{"formula": "InZnSr3", "sg": "Cmcm", "xc": "r2SCAN", "formation energy [eV/atom]": -0.31}
{"formula": "Al3In3P2As4", "sg": "P3m1", "xc": "SCAN", "remark": "doubtful: it includes the strain energy of another functional's geometry", "formation energy [eV/atom]": -0.46}
{"formula": "MgSb4O8", "sg": "P-1", "xc": "r²SCAN+D3(BJ)-ATM", "hole mass (harmonic mean over directions) [m_e]": 1.599}
{"formula": "Cu3Si", "sg": "I4/mmm", "case": "(112) facet, terminated by Cu3Si over Cu3Si", "xc": "r2SCAN", "surface energy [J/m2]": 1.16}